Computed values

According to MACE-MPA-0 (machine-learned potential), Cu1 Ga2 Li1 O4 (P-6m2) has a lowest optical phonon at the zone centre (negative if imaginary) of -196.2 cm⁻¹.
According to DFT (r2SCAN), F3 Li2 Rb1 (I4/mmm) has a lowest optical phonon at the zone centre (negative if imaginary) of 110.4 cm⁻¹, a mean electronic relative permittivity of 2.090, a long-wavelength refractive index (mean over directions) of 1.446 and a birefringence (extraordinary less ordinary index) of 0.002.
At the PET-OMat-S (machine-learned potential) level, Co1 Ru3 Sc2 (R-3m) shows a lowest optical phonon at the zone centre (negative if imaginary) of 107.5 cm⁻¹.
According to EAM (force field), Ta2MoPd (P4/mmm) has a lowest optical phonon at the zone centre (negative if imaginary) of 102.0 cm⁻¹.
According to DFT (r2SCAN), Mg1 Ni3 S4 (P-43m) ([001]–[110] shear strain: +1.5%) has a lowest optical phonon at the zone centre (negative if imaginary) of 99.49 cm⁻¹.
According to DFT (r2SCAN), Ag2 As1 P1 Sr2 (P-6m2) (1 GPa) has a lowest optical phonon at the zone centre (negative if imaginary) of 67.00 cm⁻¹.
According to PET-MAD-S 1.6 (machine-learned potential), NaInS2 (P3m1) has a lowest optical phonon at the zone centre (negative if imaginary) of 88.63 cm⁻¹.
At the MACE-MPA-0 (machine-learned potential) level, Ag1 Cd1 Na1 S4 Si1 (I-4) shows a lowest optical phonon at the zone centre (negative if imaginary) of 42.81 cm⁻¹.
According to PET-OMat-S (machine-learned potential), wurtzite indium monoantimonide ([1-100]–[0001] shear strain: +3.6%) has a lowest optical phonon at the zone centre (negative if imaginary) of 30.56 cm⁻¹.
According to DFT-PBEsol, InGaSb2 (Cm) has a lowest optical phonon at the zone centre (negative if imaginary) of 27.87 cm⁻¹.
According to SG4, Cl6 Sr1 Th1 (R-3) has a lowest optical phonon at the zone centre (negative if imaginary) of 48.96 cm⁻¹.
According to PET-OMAD-S (machine-learned potential), KRbMg2As2 (P4mm) has a lowest optical phonon at the zone centre (negative if imaginary) of 77.91 cm⁻¹, a mean lattice thermal conductivity at 300 K of 2.273 W/(m K), a lattice thermal conductivity across the c axis at 300 K of 2.977 W/(m K), a lattice thermal conductivity along the c axis at 300 K of 0.867 W/(m K) and a mean lattice thermal conductivity at 300 K with a single isotope of each element of 2.311 W/(m K).
According to DFT (r2SCAN), Ca1 Ir1 La2 (R3m) (6 GPa) has a lowest optical phonon at the zone centre (negative if imaginary) of 68.71 cm⁻¹.
According to DFT-PBEsol, Ag1 Cd2 Ga1 Te4 (I-42m) (+0.5% equibiaxial strain in (001)) has a lowest optical phonon at the zone centre (negative if imaginary) of 32.51 cm⁻¹.
According to DFT-PBEsol, BeCdSeTe (Pmm2) (+1.5% biaxial strain in the (100) plane) has a lowest optical phonon at the zone centre (negative if imaginary) of 65.06 cm⁻¹.
At the DFT (r2SCAN) level, Th3P4-type trihafnium tetranitride (-3% [110] uniaxial strain) shows a lowest optical phonon at the zone centre (negative if imaginary) of 91.94 cm⁻¹.
According to SevenNet-0 (machine-learned potential), Bi3 Cd3 Ga3 S2 Se1 (Cm) has a lowest optical phonon at the zone centre (negative if imaginary) of 30.26 cm⁻¹.
According to PET-OMat-S (machine-learned potential), Ni2CuAl (I-4m2) has a lowest optical phonon at the zone centre (negative if imaginary) of 176.9 cm⁻¹.
According to PET-MAD-S 1.6 (machine-learned potential), Mo1 N2 Zr1 (Pmmn) has a lowest optical phonon at the zone centre (negative if imaginary) of -142.4 cm⁻¹.
At the PET-OMAD-S (machine-learned potential) level, Ta3WAs4 (C2) shows a lowest optical phonon at the zone centre (negative if imaginary) of 90.25 cm⁻¹.
At the DFT (r2SCAN) level, Cr1 F6 Zn1 (R-3) ([0001] axis strained by +2.4%, remaining dimensions unchanged) shows a lowest optical phonon at the zone centre (negative if imaginary) of 116.7 cm⁻¹.
According to DFT (LDA), Xe (P63/mmc) (at 1.5 GPa) has a lowest optical phonon at the zone centre (negative if imaginary) of 35.80 cm⁻¹.
According to hybrid DFT (HSE06), Co2 Ta3 W1 (Fmm2) (+1.5% (001) biaxial strain, out-of-plane dimension fixed) has a lowest optical phonon at the zone centre (negative if imaginary) of 78.07 cm⁻¹.
According to DFT (r2SCAN), As2 Mg2 P1 Sb1 Si2 (C2) has a lowest optical phonon at the zone centre (negative if imaginary) of 79.53 cm⁻¹.
According to MACE-MPA-0 (machine-learned potential), O1 S7 Sn4 (P1) has a lowest optical phonon at the zone centre (negative if imaginary) of 21.87 cm⁻¹.
At the PET-MAD-S 1.6 (machine-learned potential) level, cubic perovskite calcium zirconium trioxide shows a lowest optical phonon at the zone centre (negative if imaginary) of -180.0 cm⁻¹.
According to DFT (r2SCAN), Ag1 Cu8 (I4/mmm) (+2.4% (001) biaxial strain, out-of-plane dimension fixed) has a lowest optical phonon at the zone centre (negative if imaginary) of 57.76 cm⁻¹.
According to DFT (r2SCAN), AgCuGa2O4 (P-6m2) (-3.6% biaxial strain in the (0001) plane, other dimensions held) has a lowest optical phonon at the zone centre (negative if imaginary) of 37.16 cm⁻¹.
According to SevenNet-l3i5 (machine-learned potential), Ba2 Cr1 O4 (I4/mmm) has a lowest optical phonon at the zone centre (negative if imaginary) of -119.3 cm⁻¹.
At the DFT-PBEsol level, Ga1 Sr1 Zn1 (Imm2) shows a lowest optical phonon at the zone centre (negative if imaginary) of 59.74 cm⁻¹, an electron-phonon coupling constant λ of 0.448 and an electrons' mean free path at 300 K of 5.445 nm.
At the DFT-PBEsol level, Cl6 In1 Li2 Na1 (R3) shows a lowest optical phonon at the zone centre (negative if imaginary) of 88.49 cm⁻¹.
At the DFT-PBEsol level, CuGaAl (P4/nmm) shows a lowest optical phonon at the zone centre (negative if imaginary) of 111.5 cm⁻¹, a resistivity from phonons at 300 K (in the basal plane) of 5.611 μΩ cm, a resistivity from phonons at 300 K (along c) of 6.192 μΩ cm, an electron-phonon coupling constant λ of 0.334 and an electrons' mean free path at 300 K of 16.97 nm.